DFT results

Crystal  Space group  Theory  Result
tetragonal Pd5PbSb  P4/mmm  DFT (r2SCAN)  unit cell volume (7 atoms) 125.0 Å³
rhombohedral TiWMoC2  R3m  PET-MAD-S 1.6 (machine-learned potential)  unit cell volume (hexagonal axes) 174.6 Å³; number of atoms in the cell 15
YBi2O4I  P4/mmm  r2SCAN+rVV10  unit cell volume (Z = 1) 145.4 Å³
trigonal HfSi3C2Ge2  P3m1  GFN1-xTB (tight binding)  unit cell volume (8 atoms) 133.0 Å³
A15 Ta3Pt  -  DFT (r2SCAN)  conventional cell volume (Z = 2) 137.7 Å³; volume per atom 17.21 Å³
trigonal TaTi5C6  P-3m1  PET-OMat-S (machine-learned potential)  conventional cell volume (12 atoms) 124.7 Å³
cubic W2MnRu  Fm-3m  rMS-RPBEl  volume of the conventional unit cell 229.3 Å³; number of formula units Z 4; volume per atom 14.33 Å³
tetragonal TiTaNbRu3  P4mm  r2SCAN+rVV10  unit-cell volume (Z = 1) 91.35 Å³
NaAg2Mg2Ga3S8  Pc  hybrid DFT (HSE06)  volume of the conventional unit cell 719.4 Å³; number of formula units Z 2; volume per atom 22.48 Å³
Ti2FeCo3  P-3m1  DFT (r2SCAN)  conventional cell volume 75.96 Å³; number of formula units Z 1
tetragonal Na2ZnGe2Se6  I4/mcm  hybrid DFT (HSE06)  volume of the conventional unit cell (Z = 4) 1190 Å³; volume per atom 27.05 Å³
tetragonal BiSc3O4Cl4  P4mm  r2SCAN+rVV10  unit cell volume 200.3 Å³; number of formula units Z 1; volume per atom 16.69 Å³
tetragonal Fe2Pd3Zn  P4/mmm  hybrid DFT (HSE06)  unit cell volume 86.86 Å³; number of formula units Z 1; volume per atom 14.48 Å³
hexagonal Ni3Sn  P63/mmc  vdW-DF3-opt1  unit cell volume 100.1 Å³; number of atoms in the cell 8; volume per atom 12.51 Å³
Cu3ZnAl2  Imma  DFT (PBEsol)  unit cell volume 305.3 Å³; number of formula units Z 4; volume per atom 12.72 Å³
Bi5Mn7O18  P-1  DFT (r2SCAN)  cell volume V 383.4 Å³; number of atoms in the cell 30